Within SevenNet-0 (machine-learned potential), EuZnSbF (P4/nmm) is found to have a polycrystalline shear modulus in the Voigt-Reuss-Hill approximation of 15.42 GPa, a Hill Young's modulus E_H of 42.02 GPa, a C11 of 86.01 GPa, a C12 of 43.40 GPa, a C13 of 37.62 GPa and a C33 of 59.57 GPa.

Within r2SCAN with HSE06 band edges, crystalline W3Pt on amorphous ZrO2 with 4.5 O/nm² between them (remark: a learned potential made the glass; doubtful) is found to have a hole barrier height of 3.396 eV.

Within r2SCAN+rVV10, Cs3P7 (P4_1, no. 76) is found to have a bulk modulus of 14 GPa.

Within r2SCAN meta-GGA, Mg2NiGa8 (P4/mmm) is found to have an unscreened Drude plasma energy of 7.39 eV, a lowest unscreened intraband plasma energy over electric-field directions of 6.59 eV, a lowest plasmon energy of 14.04 eV, a plasmonic FOM (−Re ε/Im ε) at 633 nm of 1.1, a solar energy absorption of an opaque layer of 18 % and a VLT (10 nm film) of 11 %.

ScCo8 (I4/mmm) was studied in r2SCAN meta-GGA, where its scandium electric field gradient (V_zz) equals -0.57 ×10²¹ V/m², its EFG asymmetry parameter η at the Sc site equals 0.00, its size of the Sc NMR quadrupolar coupling C_Q equals 3.02 MHz and its position of the highest-frequency peak in the scandium NQR spectrum equals 0.648 MHz.

Within r2SCAN+rVV10, C14H15NO5 (P1, no. 1) is found to have an energy above the convex hull of 164 meV per atom, an atomisation energy per atom of 4.98 eV per atom and a crystallographic density D_x of 1.54 g/cc.

Ba2InSnS5 (Cmc2_1, no. 36) was studied in r2SCAN+rVV10, where its Drude plasma energy ħΩ_p equals 2.31 eV, its rms electron group velocity at E_F equals 6.93 ×10⁵ m/s, its resistivity–mean free path product (ρλ) equals 66.7 ×10⁻¹⁶ Ω m², its min. plasma freq. equals 0.83 eV, its ω_p,max equals 3.71 eV and its ρλ along the most favorable axis equals 28.2 ×10⁻¹⁶ Ω m².

LaYCo (Immm, no. 71) (pressure: 4 GPa) was studied in PET-OMat-S (machine-learned potential), where its lowest optical-branch frequency at the BZ center (negative for an imaginary mode) equals 31.79 cm⁻¹.

Within r2SCAN meta-GGA, Mn4FeNi15 (P4/mmm) is found to have a Fermi-level density of states of 0.41 per eV per atom.

Within r2SCAN meta-GGA, Rh3As2 (P2_1/m, no. 11) is found to have an interband part of Im ε(ω) at a photon energy of 0.5 eV of 32, an interband part of Im ε(ω) at a photon energy of 0.75 eV of 27, an interband part of Im ε(ω) at a photon energy of 1 eV of 29, an interband part of Im ε(ω) at a photon energy of 1.25 eV of 26, an interband part of Im ε(ω) at a photon energy of 1.5 eV of 24 and an interband part of Im ε(ω) at a photon energy of 2 eV of 23.

Within r2SCAN meta-GGA, NaAuI2 (P6_3/mmc, no. 194) is found to have a mean atomic volume of 41.8 Å3/atom.

amorphous Fe70B25Co5 was studied in r2SCAN meta-GGA (remark: a learned potential made the glass), where its mass density ρ_m equals 7.30 g/cc.

A H_i center in Ga5As3Se3 (Pmm2, no. 25) (at the chemical potential limit most favorable to the defect) was studied in r2SCAN+rVV10 with HSE06 band edges, where its formation energy at the VBM for charge state +1 equals 0.22 eV and its formation energy at the VBM for charge state -1 equals 2.88 eV.

Na6AlF12 (R-3, no. 148) was studied in r2SCAN meta-GGA, where its size of the Al NMR quadrupolar coupling C_Q equals 1.78 MHz and its position of the highest-frequency peak in the aluminum NQR spectrum equals 0.535 MHz.

Mg3Zn3In8 (Immm, no. 71) was studied in r2SCAN meta-GGA, where its occupation n_3d per Zn atom equals 10, its zinc 3d band centre (filled states only, Fermi level at zero) equals -7.86 eV, its occupation n_5s per In atom equals 1.3, its indium 5s band centre (filled states only, Fermi level at zero) equals -5.33 eV, its occupation n_5p per In atom equals 2.4 and its indium 5p band centre (filled states only, Fermi level at zero) equals -3.22 eV.

Within r2SCAN shifted to the HSE06 gap, Cu2ZnSnSe3S (P1, no. 1) is found to have a long-wavelength refractive index of 3.09, a high-frequency dielectric constant of 9.55, a refractive index at 589 nm of 3.78, a Δn (long-wavelength limit) of 0.053, a 589 nm birefringence of 0.392 and an E_onset (direct absorption, α = 1/μm) of 0.95 eV.

Cs2Zn2O3 (C2/m, no. 12) was studied in r2SCAN shifted to the HSE06 gap, where its E_onset (direct absorption, α = 1/μm) equals 3.37 eV, its theoretical excess of the optical onset over the energy gap equals 0.04 eV, its E_onset (direct absorption, α = 10/μm) equals 4.61 eV, its α_dir(589 nm) equals 0.00 per μm and its ideal solar cell efficiency η (thickness L = 0.5 μm, direct absorption) equals 1.8 %.

Within r2SCAN meta-GGA, La3PtGa3 (Imm2, no. 44) is found to have a ⟨V_Bader⟩(La) of 25.5 Å³, a ⟨V_Bader⟩(Pt) of 28.4 Å³ and a ⟨V_Bader⟩(Ga) of 25.8 Å³.

Within r2SCAN+rVV10, V2Se3S (Pm, no. 6) is found to have a μ_0M_s of 0.22 T and a spin polarisation P(E_F) of 61 %.

Within r2SCAN meta-GGA, YbMn2As2 (P-3m1, no. 164) is found to have a Drude plasma energy ħΩ_p of 0.57 eV, an rms electron group velocity at E_F of 1.43 ×10⁵ m/s, a resistivity–mean free path product (ρλ) of 228 ×10⁻¹⁶ Ω m², a min. plasma freq. of 0.48 eV, an ω_p,max of 0.61 eV and a ρλ along the most favorable axis of 207 ×10⁻¹⁶ Ω m².

Within r2SCAN meta-GGA, NbMnNi6 (P4/mmm, no. 123) is found to have a stiffness coefficient c11 of 292 GPa, a stiffness coefficient c12 of 160 GPa, a stiffness coefficient c13 of 162 GPa, a stiffness coefficient c33 of 288 GPa, a stiffness coefficient c44 of 132 GPa and a stiffness coefficient c66 of 128 GPa.

MnCoNiGe(110) (F-43m, no. 216) was studied in r2SCAN meta-GGA, where its surface energy per unit area equals 1.66 J m-2.

Within HSE06 hybrid DFT, RbTl2NbSe4 (I-42m) (at 1 GPa) is found to have a theoretical bandgap energy of 2.64 eV.

C4H6I2N2Zn (Cmcm, no. 63) was studied in mBEEF, where its theoretical smallest direct gap equals 4.400 eV.

Within r2SCAN with spin–orbit coupling, mobile holes (h⁺) in NbPtGa (F-43m, no. 216) (remark: The undoped crystal's own electrons and holes change the coefficient by 10 μV/K or more up to 10¹⁸ per cm³ at 600 K and up to 10¹⁹ at 900 K, and the second set's often at heavier doping and lower temperature too. Those values hang on the gap, and on giving electrons and holes the same relaxation time. HSE06 gives these bands a gap of 0.92 eV) is found to have a thermopower at room temperature for a doping level of 1e+18 cm⁻³ of 460 μV/K, a thermopower at room temperature for a doping level of 1e+19 cm⁻³ of 278 μV/K, a thermopower at room temperature for a doping level of 1e+20 cm⁻³ of 163 μV/K and a thermopower at room temperature for a doping level of 1e+21 cm⁻³ of 59 μV/K.

Ti5Ru6Ga (Immm, no. 71) was studied in r2SCAN meta-GGA, where its Fermi-level density of states equals 0.24 per eV per atom.

Within r2SCAN meta-GGA, Ca2Cu2AsSb (Pmma, no. 51) is found to have a crystallographic density D_x of 5.144 g/cc and a mean nearest-neighbour distance of 2.677 Å.

Within r2SCAN meta-GGA, the (110) face of gray tin (Sn) (top layer a half-occupied layer of Sn, then Sn) is found to have a mean of the two principal surface stresses (tension positive) of -0.1 N/m.

Within r2SCAN+rVV10 with HSE06 band edges, a F_S center in BaS3 (P-42_1m, no. 113) (lattice site 4e (0.18, 0.68, 0.48), growth environment where the defect forms most readily) is found to have a defect formation enthalpy with the Fermi energy at midgap of 1.06 eV.

Within r2SCAN meta-GGA, Ti5MoIr4 (P4/mmm) is found to have a worst-axis resistivity scaling figure of merit ρ_0 × λ of 40.5 ×10⁻¹⁶ Ω m².

AuAl (Pnma) was studied in DFT (PBEsol), where its lowest optical-branch frequency at the BZ center (negative for an imaginary mode) equals 52.08 cm⁻¹.

In the lab, Bi2VO5.5 (alloy) shows a refractive index of 2.42 (visible range, exact wavelength not stated; sol-gel film annealed at 650 C, spectroscopic ellipsometry). Bi4V2O11 (P1, no. 1) was studied in r2SCAN+rVV10 shifted to the HSE06 gap, where its long-wavelength refractive index equals 2.14, its high-frequency dielectric constant equals 4.56, its refractive index at 589 nm equals 2.21, its Δn (long-wavelength limit) equals 0.083, its 589 nm birefringence equals 0.094 and its Abbe coefficient equals 20.